Within r2SCAN meta-GGA, Sc5Pd4Pt in P4/mmm is found to have a K0 of 127 GPa.

Bi(SeO3)Cl in P212121, #19 was studied in r2SCAN meta-GGA, where its powder SHG coefficient equals 1.57 pm/V, its d_max for E(2ω) ∥ E(ω) equals 2.15 pm/V and its Miller coefficient equals 0.054 pm/V.

the a-Al0.9La0.1O1.5/gallium nitride heterojunction was studied in r2SCAN with hybrid band edges (remark: a learned potential made the glass; this method failed a lab check: barrier for electrons), where its conduction band offset of the insulator with respect to the semiconductor equals 2.56 eV.

HfPd6Au2 in C2/m was studied in r2SCAN meta-GGA, where its Re εr at 633 nm wavelength equals -5.2 and its dielectric loss factor ε″ at 633 nm wavelength equals 22.

Within MGGAC, NaLaAuBi in F-43m, #216 is found to have a harmonic mean of the directional hole effective masses of 0.446 m₀.

Ac3ScRh2O9 in P-3m1, #164 was studied in r2SCAN meta-GGA, where its conduction-band effective mass equals 0.67 m₀.

Within optPBE-vdW, Zn substituting for Al (12-fold site) in ScMn4Al8 in C2/m (1 in 16) is found to have a substitutional energy of 0.7 eV.

TiV2 in I4/mmm, #139 was studied in r2SCAN meta-GGA, where its lattice parameter along the a axis equals 3.069 Å, its c lattice constant equals 9.298 Å, its density ρ equals 5.678 g/cc and its mean nearest-neighbor separation equals 2.581 Å.

Within r2SCAN+rVV10 shifted to the HSE06 gap, TlLaP2Se6 in P21/c is found to have a refractive index for 589 nm light polarised parallel to the b-axis of 2.92, a n(589 nm) at 8° from the a axis of 2.93 and an index of refraction at 589 nm almost perpendicular to the ab-plane of 3.09.

Sc2InB2 in Cmmm, #65 was studied in r2SCAN meta-GGA, where its K0 equals 114 GPa.

VInF3 in Pm-3m (-2% biaxial strain in the (111) plane) was studied in PBEsol+DMFT, where its largest long-lived d-shell local moment in the paramagnetic state equals 2.950 Bohr magnetons and its maximum equal-time d-shell moment equals 2.990 Bohr magnetons.

amorphous Zr58Si23Ti19 oxide was studied in r2SCAN+rVV10 (remark: a learned potential made the glass), where its clamped-ion relative permittivity equals 4.17 and its relative permittivity εr (static) equals 17.6.